Au2 Ir1 Y5 in Pbam; r²SCAN; E$_{hull}$: 13 meV atom⁻¹; cohesive energy: 5.10 eV per atom; density of states at the Fermi level: 0.80 per eV per atom; Sommerfeld parameter γ from the bare DOS at E$_F$: 14.96 mJ/(mol K²); density: 8.46 g/cc; formation energy E$_f$ calculated with spin–orbit coupling (SOC): -0.799 eV per atom